formula	space group	method	magnetic moment [μB/atom]
Cr2P5O15	P2/c, No. 13	r2SCAN+U	0.32